Sr2MgSbO6 (R-3); DFT (r2SCAN); width of hyperbolic range 0.00 eV; mean interband ε2 from 800 to 2500 nm 3.0